First-principles data

formula; space group; theory; remark; result
RbTeSe; Cm, no. 8; r²SCAN+rVV10; -; net moment 0.00 μB/formula unit
TaAg6Al2; I4/mmm, no. 139; r2SCAN; -; total spin moment 0.00 μB/formula unit
TaPtCoZn; F-43m, no. 216; PBEsol; not the ground state; total spin moment per formula unit 1.52 μB
Rb2PaSnTe4; P2/m, no. 10; r²SCAN+rVV10; -; magnetic moment 1.00 μB per formula unit
CsScTe2; P6_3/mmc, no. 194; r²SCAN+rVV10; -; total spin moment per formula unit 0.00 μB
Co2OF3; P2_1, no. 4; r²SCAN+U; -; total magnetic moment per formula unit 0.00 μB
Cu2Hg2SiSe5; C2, no. 5; r²SCAN+rVV10; -; net moment per formula unit 0.00 μB
Ir2SnSb2; P6_3/mmc, no. 194; r2SCAN; -; total spin moment per formula unit 0.00 μB
Ba2MgCl6; P-3, no. 147; r²SCAN+rVV10; -; net magnetic moment per formula unit 0.00 μB
half-Heusler TiRhSb; -; r2SCAN; -; total magnetic moment 0.00 μB per formula unit
KBiCl4; P-1, no. 2; r²SCAN+rVV10; -; magnetic moment 0.00 μB/formula unit
Sc2SBr2; R-3m; r²SCAN+rVV10; -; total spin moment per formula unit 0.00 μB
Y12AgNb3O28; P2, no. 3; HSE06; -; magnetic moment per formula unit 0.00 μB
Li3Ta2NbIr3Ga3; P3m1, no. 156; r2SCAN; -; magnetic moment 0.00 μB per formula unit
K2Na2V2O5; P2_1/c, no. 14; r2SCAN; -; net magnetic moment per formula unit 0.00 μB
CaPb4(PO4)3(OH); P3, no. 143; r2SCAN; -; total spin moment per formula unit 0.00 μB